Ca₅Sn [Cmmm] by DFT-r2SCAN → worst-axis ρ0λ 33.7 ×10⁻¹⁶ Ω m²
Ge₂LaPt [Cmcm] by DFT-r2SCAN → worst-axis ρ0λ 36.9 ×10⁻¹⁶ Ω m²
Mn3NiRh2As3 [Amm2] by DFT-r2SCAN → worst-axis ρ0λ 55.7 ×10⁻¹⁶ Ω m²
Cu₉GaZn₂ [P4/mmm] by DFT-r2SCAN → worst-axis ρ0λ 8.24 ×10⁻¹⁶ Ω m²